compound	space group	theory	conventional cell volume [Å³]	number of atoms in the cell
Ca3Ag2In	P4/mmm	PBEsol	151.1	6